HfGeW2Si2 [Amm2] / r²SCAN / unit cell volume: 185.4 Å³ / number of formula units Z: 2
Ir5Pt [P4/mmm] / r²SCAN / unit cell volume: 86.34 Å³ / number of formula units Z: 1
FeZr6Sb2 [P-62m] / HISS / unit cell volume (9 atoms): 189.2 Å³
AlRu2Si2 [I4/mmm] / r²SCAN / unit cell volume: 130.7 Å³ / number of formula units Z: 2 / volume per atom: 13.07 Å³
Pd9FeCr2 [P4/mmm] / r²SCAN / unit cell volume: 175.7 Å³ / number of atoms in the cell: 12
GaInAs2 [P3m1] / LDA / unit cell volume (4 atoms): 99.00 Å³
CuNi [P-6m2] / r²SCAN / unit cell volume: 21.80 Å³ / number of formula units Z: 1
WReS6 [P4/m] / MACE-MPA-0 (machine-learned potential) / unit cell volume: 169.2 Å³ / number of formula units Z: 1 / volume per atom: 21.16 Å³
Cu2SiSe3 [Cc] / r2SCAN+rVV10 / unit cell volume: 489.6 Å³ / number of atoms in the cell: 24
Ga2AlBP4 [Amm2] / GFN1-xTB (tight binding) / unit cell volume (Z = 2): 313.5 Å³
LiMgPdAu [F-43m] / GGA-PBE / unit cell volume (16 atoms): 262.1 Å³ / volume per atom: 16.38 Å³
Ra10P6O24S [P-3] / r²SCAN / unit cell volume: 753.2 Å³ / number of atoms in the cell: 41 / volume per atom: 18.37 Å³
AlRhMo6 [Pm-3] / GGA-PBEsol / unit cell volume (Z = 1): 119.5 Å³
Cu4AuZr [F-43m] / r2SCAN+SOC / unit cell volume (Z = 4): 330.5 Å³ / volume per atom: 13.77 Å³
Fe2TlF7 [Pmc21] / r2SCAN+U / unit cell volume (Z = 2): 285.4 Å³
Ca2SrNSb [P4/mmm] / LDA / unit cell volume: 115.5 Å³ / number of atoms in the cell: 5